| Formula | Symmetry | Functional | Activation energy of oxygen self-diffusion with 2% vacancies on the oxygen sublattice from molecular dynamics with a DFT-corrected interatomic potential [eV] | log₁₀ σ_O (ionic, 1200 K, 2% of O sites vacant, value or upper limit) [log₁₀ of S/cm] |
|---|---|---|---|---|
| Bi2 O4 Sr1 | No. 12 | PET-MAD corrected by r2SCAN+U, by classical dynamics | 1.18 | -0.27 |